ZnIrCl₆ (C2, no. 5) was studied in r2SCAN+rVV10, where its zinc electric field gradient (Vzz) equals 0.84 ×10²¹ V/m², its EFG asymmetry parameter η at the Zn site equals 0.44, its Zn quadrupolar coupling magnitude equals 2.47 MHz and its highest pure quadrupole resonance frequency of zinc equals 0.716 MHz. TlUH₂Cl₈ (P1̄, no. 2) was studied in r2SCAN+rVV10, where its thallium electric field gradient (Vzz) equals -9.32 ×10²¹ V/m², its EFG asymmetry parameter η at the Tl site equals 0.52, its hydrogen electric field gradient (Vzz) equals 2.34 ×10²¹ V/m², its EFG asymmetry parameter η at the H site equals 0.02, its H quadrupolar coupling magnitude equals 0.162 MHz and its highest pure quadrupole resonance frequency of hydrogen equals 0.122 MHz. Within r2SCAN+rVV10, Na₂PbHf₂Te₆ (C2/m, no. 12) is found to have a sodium electric field gradient (Vzz) of -0.094 ×10²¹ V/m², an EFG asymmetry parameter η at the Na site of 0.83, a Na quadrupolar coupling magnitude of 0.237 MHz, a highest pure quadrupole resonance frequency of sodium of 0.132 MHz, a lead electric field gradient (Vzz) of -7.81 ×10²¹ V/m² and an EFG asymmetry parameter η at the Pb site of 0.29. Within r2SCAN+rVV10, Fr₂NaInAs₂ (Ibam, no. 72) is found to have an indium electric field gradient (Vzz) of -0.86 ×10²¹ V/m², an EFG asymmetry parameter η at the In site of 0.40, an In quadrupolar coupling magnitude of 16.1 MHz, a highest pure quadrupole resonance frequency of indium of 2.65 MHz, an arsenic electric field gradient (Vzz) of -13.3 ×10²¹ V/m² and an EFG asymmetry parameter η at the As site of 0.01. Gd₂Ni₃Si₅ (Ibam, no. 72) was studied in r2SCAN meta-GGA, where its gadolinium electric field gradient (Vzz) equals 5.52 ×10²¹ V/m², its EFG asymmetry parameter η at the Gd site equals 0.72, its Gd quadrupolar coupling magnitude equals 170 MHz and its highest pure quadrupole resonance frequency of gadolinium equals 92.0 MHz. Na₂MnCl₆ (R3̄, no. 148) was studied in r2SCAN+U+rVV10, where its sodium electric field gradient (Vzz) equals 0.44 ×10²¹ V/m², its EFG asymmetry parameter η at the Na site equals 0.00, its Na quadrupolar coupling magnitude equals 1.11 MHz, its highest pure quadrupole resonance frequency of sodium equals 0.554 MHz, its manganese electric field gradient (Vzz) equals -0.039 ×10²¹ V/m² and its EFG asymmetry parameter η at the Mn site equals 0.00. Within r2SCAN+rVV10, K₂Sc₂NpSe₆ (C2/m, no. 12) is found to have a potassium electric field gradient (Vzz) of -1.64 ×10²¹ V/m², an EFG asymmetry parameter η at the K site of 0.05, a K quadrupolar coupling magnitude of 2.39 MHz, a highest pure quadrupole resonance frequency of potassium of 1.20 MHz, a scandium electric field gradient (Vzz) of -0.102 ×10²¹ V/m² and an EFG asymmetry parameter η at the Sc site of 0.80. Within r2SCAN+rVV10, Pd₂Bi₃ (R3̄c, no. 167) is found to have a palladium electric field gradient (Vzz) of -2.99 ×10²¹ V/m², an EFG asymmetry parameter η at the Pd site of 0.00, a Pd quadrupolar coupling magnitude of 47.6 MHz, a highest pure quadrupole resonance frequency of palladium of 14.3 MHz, a bismuth electric field gradient (Vzz) of 31.1 ×10²¹ V/m² and an EFG asymmetry parameter η at the Bi site of 0.55. EuNiIO6 (P312) was studied in r2SCAN meta-GGA, where its nickel electric field gradient (Vzz) equals 1.26 ×10²¹ V/m², its EFG asymmetry parameter η at the Ni site equals 0.05, its Ni quadrupolar coupling magnitude equals 4.94 MHz, its highest pure quadrupole resonance frequency of nickel equals 2.47 MHz, its iodine electric field gradient (Vzz) equals 1.58 ×10²¹ V/m² and its EFG asymmetry parameter η at the I site equals 0.59. Zr4Ru3Cu (Pmmm) was studied in r2SCAN meta-GGA, where its copper electric field gradient (Vzz) equals -0.88 ×10²¹ V/m², its EFG asymmetry parameter η at the Cu site equals 0.09, its Cu quadrupolar coupling magnitude equals 4.69 MHz and its highest pure quadrupole resonance frequency of copper equals 2.35 MHz. Within r2SCAN meta-GGA, Sr2Rh3Sb4 (Fmmm) is found to have a strontium electric field gradient (Vzz) of 4.56 ×10²¹ V/m², an EFG asymmetry parameter η at the Sr site of 0.04, a Sr quadrupolar coupling magnitude of 33.6 MHz, a highest pure quadrupole resonance frequency of strontium of 5.61 MHz, an antimony electric field gradient (Vzz) of -22.4 ×10²¹ V/m² and an EFG asymmetry parameter η at the Sb site of 0.20. Within r2SCAN meta-GGA, Co₆NiPt₅ (Immm, no. 71) is found to have a nickel electric field gradient (Vzz) of -1.04 ×10²¹ V/m², an EFG asymmetry parameter η at the Ni site of 0.87, a Ni quadrupolar coupling magnitude of 4.06 MHz and a highest pure quadrupole resonance frequency of nickel of 2.27 MHz. Ni₁₅GaAl₄ (P4/mmm, no. 123) was studied in r2SCAN meta-GGA, where its gallium electric field gradient (Vzz) equals 0.28 ×10²¹ V/m², its EFG asymmetry parameter η at the Ga site equals 0.00, its Ga quadrupolar coupling magnitude equals 1.17 MHz and its highest pure quadrupole resonance frequency of gallium equals 0.585 MHz. Within r2SCAN+rVV10, C₉H₁₅BN₈ (P1̄, no. 2) is found to have a boron electric field gradient (Vzz) of -1.67 ×10²¹ V/m², an EFG asymmetry parameter η at the B site of 0.70, a B quadrupolar coupling magnitude of 1.64 MHz and a highest pure quadrupole resonance frequency of boron of 0.884 MHz. Pd₂Cu₂AgAu₂ (C2/m, no. 12) was studied in r2SCAN meta-GGA, where its palladium electric field gradient (Vzz) equals -0.67 ×10²¹ V/m², its EFG asymmetry parameter η at the Pd site equals 0.96, its Pd quadrupolar coupling magnitude equals 10.6 MHz, its highest pure quadrupole resonance frequency of palladium equals 2.83 MHz, its copper electric field gradient (Vzz) equals 1.25 ×10²¹ V/m² and its EFG asymmetry parameter η at the Cu site equals 0.18. Ca₂HfPt₄Ge₃ (P4̄m2, no. 115) was studied in r2SCAN meta-GGA, where its calcium electric field gradient (Vzz) equals -0.71 ×10²¹ V/m², its EFG asymmetry parameter η at the Ca site equals 0.23, its Ca quadrupolar coupling magnitude equals 0.696 MHz, its highest pure quadrupole resonance frequency of calcium equals 0.148 MHz and its EFG asymmetry parameter η at the Hf site equals 0.00.